Al1 Ga3 N3 Sb1 (Pm) / r2SCAN+D4 / electronic density of states near the Fermi level (within about 0.2 eV) 0.164 states/eV per atom
As2 Ge1 S1 Te3 (R3m), in the GeSb<sub>2</sub>STe<sub>3</sub> lattice / r2SCAN+rVV10 / electronic density of states near the Fermi level (within about 0.2 eV) 0.042 states/eV per atom